Simulation summary

compound, symmetry, method, remark, net moment per formula unit [μB]
Ni₂WMoO₈, C2/m, PBE+U, another spin order may be lower, 4.00
MgInF3, Pm-3m, HSE06, -, 0.00
Ti₁₂CoGa₃, Pmm2, r²SCAN, -, 0.00
CaMnAsBi, I4/mmm, HSE03, -, 0.00
ScH, F4̄3m, r²SCAN+rVV10, -, 0.1
SrHF, P6̄2m, r²SCAN, -, 0.00
KGdCuWO₆, P2₁/m, HSE06, -, 0.00
Zn2(PO4)(OH), P-1, r²SCAN+rVV10, -, 0.00
Mg2CdO3, Immm, HSE06, -, 0.00
Zr₂VMn₃, R3̄m, r²SCAN, -, 4.11
NaMnP₂O₇, P1̄, r²SCAN, another spin order may be lower, 4.00
SrMgSi₂O₆, C2/c, r²SCAN, -, 0.00
MnSbO4, I41md, r²SCAN+U, the magnetic order is undecided, 4.00
Hf4N5, C2/m, r²SCAN, -, 0.00
Ta₂CrC₃, Immm, PBEsol, another spin order may be lower, 2.13
Fe₃Ga₂, R3̄m, PBEsol, -, 6.15